Crystal  Space group  Method  Result
La2Au4Ga3Bi  P-4m2  r2SCAN  energy above hull 67 meV/atom; cohesive energy 3.91 eV/atom; states at Fermi level 0.47 per eV per atom; unenhanced Sommerfeld coefficient 11.1 mJ/(mol K²); density 10.97 g/cm³; formation energy with spin-orbit coupling -0.678 eV/atom
La2Pd3AuSb4  P-4m2  r2SCAN  energy above hull 36 meV/atom; cohesive energy 4.25 eV/atom; states at Fermi level 0.32 per eV per atom; unenhanced Sommerfeld coefficient 7.6 mJ/(mol K²); density 9.08 g/cm³; formation energy with spin-orbit coupling -0.876 eV/atom
Zn5Al3  Cmmm  r2SCAN  energy above hull 42 meV/atom; cohesive energy 2.22 eV/atom; states at Fermi level 0.27 per eV per atom; unenhanced Sommerfeld coefficient 5.20 mJ/(mol K²); density 5.61 g/cm³
Ca2Os2Ge2C  C2/m  r2SCAN  energy above hull 0.0 meV/atom; cohesive energy 5.59 eV/atom; states at Fermi level 0.33 per eV per atom; unenhanced Sommerfeld coefficient 5.46 mJ/(mol K²); density 8.07 g/cm³; formation energy with spin-orbit coupling -0.469 eV/atom
Sc5CoCu4  P4/mmm  r2SCAN  energy above hull 1 meV/atom; cohesive energy 4.32 eV/atom; states at Fermi level 0.62 per eV per atom; unenhanced Sommerfeld coefficient 14.7 mJ/(mol K²); density 5.35 g/cm³
ZnGa4  P-42_1c  r2SCAN  energy above hull 135 meV/atom; cohesive energy 2.43 eV/atom; states at Fermi level 0.35 per eV per atom; unenhanced Sommerfeld coefficient 4.15 mJ/(mol K²); density 6.40 g/cm³
La3AlO  Pm-3m  r2SCAN+rVV10  energy above hull 0.0 meV/atom; cohesive energy 5.34 eV/atom; states at Fermi level 0.48 per eV per atom; unenhanced Sommerfeld coefficient 5.70 mJ/(mol K²); density 6.04 g/cm³
V2CrGa2  C2/m  r2SCAN  energy above hull 56 meV/atom; cohesive energy 3.89 eV/atom; states at Fermi level 0.42 per eV per atom; unenhanced Sommerfeld coefficient 4.90 mJ/(mol K²); density 6.90 g/cm³
CuPd2Se4  Fd-3m  r2SCAN  energy above hull 3 meV/atom; cohesive energy 3.48 eV/atom; states at Fermi level 0.51 per eV per atom; unenhanced Sommerfeld coefficient 8.33 mJ/(mol K²); density 6.87 g/cm³
Nb2Co5ZnB2  P4/mbm  r2SCAN  energy above hull 54 meV/atom; cohesive energy 5.33 eV/atom; states at Fermi level 0.58 per eV per atom; unenhanced Sommerfeld coefficient 13.7 mJ/(mol K²); density 8.60 g/cm³
YPd8Au2  C2/m  r2SCAN  energy above hull 12 meV/atom; cohesive energy 4.34 eV/atom; states at Fermi level 0.65 per eV per atom; unenhanced Sommerfeld coefficient 16.9 mJ/(mol K²); density 12.43 g/cm³; formation energy with spin-orbit coupling -0.368 eV/atom
Ca3Ru2Ga9  Immm  r2SCAN  energy above hull 72 meV/atom; cohesive energy 3.64 eV/atom; states at Fermi level 0.52 per eV per atom; unenhanced Sommerfeld coefficient 16.9 mJ/(mol K²); density 6.23 g/cm³
Ta2Cu  I4/mcm  r2SCAN  energy above hull 35 meV/atom; cohesive energy 6.57 eV/atom; states at Fermi level 0.62 per eV per atom; unenhanced Sommerfeld coefficient 4.38 mJ/(mol K²); density 14.86 g/cm³; formation energy with spin-orbit coupling 0.022 eV/atom
Ni5CuIn2  Pbam  r2SCAN  energy above hull 72 meV/atom; cohesive energy 4.03 eV/atom; states at Fermi level 0.63 per eV per atom; unenhanced Sommerfeld coefficient 11.84 mJ/(mol K²); density 9.54 g/cm³
Sr2ZnAl4Si3  P-4m2  r2SCAN  energy above hull 88 meV/atom; cohesive energy 3.61 eV/atom; states at Fermi level 0.24 per eV per atom; unenhanced Sommerfeld coefficient 5.6 mJ/(mol K²); density 3.49 g/cm³
CsAg4Mn3Cl12  R32  r2SCAN+U+rVV10  energy above hull 98 meV/atom; states at Fermi level 0.46 per eV per atom; unenhanced Sommerfeld coefficient 21.6 mJ/(mol K²); density 3.64 g/cm³